Y4SiSb2Br in I4/mmm (compare: mixture) was studied in BEEF-vdW against the same mixture, where its BEEF-vdW decomposition energy ΔEd (compound minus competing-phase mixture) equals 66 meV per atom. Hf3PbB in Pm-3m, No. 221 (compare: mixture) was studied in BEEF-vdW against the same mixture, where its BEEF-vdW decomposition energy ΔEd (compound minus competing-phase mixture) equals 143 meV per atom.